Calculations on SrIrAlSi2 (space group I-4m2) with r²SCAN yield a calculated band gap of 0.00 eV.

With r²SCAN, we obtain for Sb substituting for Te (site 2 of 3) in Zn4STe3 (space group P3m1) (1 in 12) an energy of substitution of 1.55 eV.

Calculations on nitrogen substituting for selenium (NSe) in barium diselenide (BaSe2) (space group C2/c) (under the most favorable growth conditions for the defect) with r2SCAN+rVV10 with HSE06 band edges yield a defect formation energy at the valence band maximum (q = +1) of 3.46 eV, a defect formation energy at the valence band maximum (q = 0) of 4.12 eV and a defect formation energy at the valence band maximum (q = -1) of 5.26 eV.

Calculations on Zr4FeRh (space group I422) with r²SCAN yield a calculated band gap of 0.00 eV.

With r²SCAN, we obtain for BaNb8O14 (space group Pbam) a bulk modulus K of 192 GPa.

With r2SCAN+rVV10, we obtain for amorphous Hf54Si39Al7 oxynitride with 50% N (remark: a learned potential made the glass) a mass per unit volume of 7.08 g cm⁻³.

With r²SCAN, we obtain for FeZr4S8 (space group C2/m) a ρ × λ (worst axis) of 86.8 ×10⁻¹⁶ Ω m².

Calculations on C10H12Se4 (space group P21/c) with r2SCAN+rVV10 yield an E_f of 0.18 eV/atom.

Calculations on RbBaCrO4 (space group Pnma) with HSE06 yield a largest unsigned sphere-projected magnetic moment among chromium sites of 0.77 μB.

Calculations on TaNb2Ru (space group F-43m) with r2SCAN+rVV10 yield a calculated band gap of 0.00 eV.

Calculations on holes in SnNb3S6 (space group P63/mcm) with r2SCAN + spin-orbit coupling (remark: The undoped crystal's own electrons and holes change the coefficient by 10 μV/K or more up to 10²¹ per cm³ at 300 K, up to 10²¹ at 600 K and up to 10²¹ at 900 K, and the second set's often at heavier doping and lower temperature too. Those values hang on the overlap, and on giving electrons and holes the same relaxation time. r2SCAN can close a real gap. HSE06 gives these bands no gap) yield a thermopower at 600 K for a doping level of 1e+18 cm⁻³ of 28 μV K⁻¹, a thermopower at 600 K for a doping level of 1e+19 cm⁻³ of 28 μV K⁻¹, a thermopower at 600 K for a doping level of 1e+20 cm⁻³ of 27 μV K⁻¹ and a thermopower at 600 K for a doping level of 1e+21 cm⁻³ of 23 μV K⁻¹.

With r²SCAN, we obtain for SrNi3Ge2 (space group P63/mmc) a N_4d(EF) of Sr in states/(eV·Sr atom) of 0.28, a N_3d(EF) of Ni in states/(eV·Ni atom) of 0.51, a N_4s(EF) of Ge in states/(eV·Ge atom) of 0.032 and a N_4p(EF) of Ge in states/(eV·Ge atom) of 0.25.